DFT results

formula & space group & theory & result \\
\hline
Ti3Fe & Immm & r2SCAN & elastic constant C44 78.1 GPa; elastic constant C55 72.9 GPa; elastic constant C66 44.3 GPa \\
Hf2TiNiCu2Al3 & Amm2 & r2SCAN & elastic constant C11 204 GPa; elastic constant C12 116 GPa; elastic constant C13 113 GPa; elastic constant C22 228 GPa; elastic constant C23 88.9 GPa; elastic constant C33 242 GPa \\